First-principles data

| Formula | Symmetry | Functional | Formation energy [eV per atom] |
|---|---|---|---|
| NbVO4 | Cmm2 | r2SCAN+U | -2.80 |
| Na$_{2}$BeGeTe$_{4}$ | I$\bar{4}$, tetragonal | r2SCAN+rVV10 | -0.55 |